Calculated properties

[PET-MAD-S 1.6 (machine-learned potential)] Sr2PtCd3Ga4 (space group P-4m2): volume of the unit cell (10 atoms) = 224.4 Å³
[r²SCAN] Li6Zr4S11 (space group C2/m): volume of the unit cell = 1586 Å³, number of formula units Z = 4, volume per atom = 18.88 Å³
[r²SCAN] NaCd2GaSe4 (space group No. 31): volume of the unit cell = 448.6 Å³, number of formula units Z = 2, volume per atom = 28.04 Å³
[PBEsol] Sc4NS (space group No. 12): volume of the unit cell (Z = 2) = 214.1 Å³
[r²SCAN] ScZrMnAl3 (space group No. 160): volume of the unit cell (hexagonal axes, 18 atoms) = 317.2 Å³
[PBE] Mo3MnC3 (space group No. 63): volume of the unit cell = 293.7 Å³, number of atoms in the cell = 28, volume per atom = 10.49 Å³
[PET-OMat-S (machine-learned potential)] BaPd2P2 (space group No. 123): volume of the unit cell (Z = 1) = 106.6 Å³
[PET-OMAD-S (machine-learned potential)] InGaAs2 (space group P3m1): volume of the unit cell = 102.0 Å³, number of formula units Z = 1
[r²SCAN] Sc3Ru4Sn (space group Im-3m): volume of the unit cell = 259.0 Å³, number of atoms in the cell = 16, volume per atom = 16.19 Å³
[MACE-MPA-0+D3(BJ) (machine-learned potential)] 2H-BaNiO3 (space group P63/mmc): volume of the unit cell = 133.4 Å³, number of atoms in the cell = 10
[r²SCAN] Zr5Ga4 (space group No. 193): volume of the unit cell (18 atoms) = 349.4 Å³, volume per atom = 19.41 Å³
[PET-MAD-S 1.6 (machine-learned potential)] tin monotelluride (space group No. 160): volume of the unit cell (hexagonal axes) = 196.2 Å³, number of formula units Z = 3, volume per atom = 32.71 Å³